Simulation summary

| crystal | space group | functional | result |
|---|---|---|---|
| rhombohedral boracic acid | R-3 | r²SCAN+rVV10 | unit cell volume (hexagonal axes, Z = 6) 373.8 Å³ |
| monoclinic iron(IV) fluoride | P21/c | r²SCAN+U | unit cell volume (Z = 2) 125.1 Å³ |
| tetragonal Mo8V3Ti | P-4m2 | r²SCAN | unit cell volume (12 atoms) 196.5 Å³ |
| monoclinic Ti4Sm2BaO12 | Pm | r²SCAN+rVV10 | unit cell volume 2066 Å³; number of formula units Z 9 |
| triclinic Bi2Sn3Au3Sb | P1 | GGA-PBEsol | unit cell volume (Z = 1) 232.1 Å³; volume per atom 25.79 Å³ |
| Ge3STe2 | Cm | r²SCAN+rVV10 | unit cell volume 301.1 Å³; number of formula units Z 2 |
| niobium metal | - | PET-OMat-S (machine-learned potential) | unit cell volume 36.58 Å³; number of atoms in the cell 2; volume per atom 18.29 Å³ |
| hexagonal CuLi2P | P63/mmc | GGA-PBEsol | unit cell volume (8 atoms) 105.1 Å³ |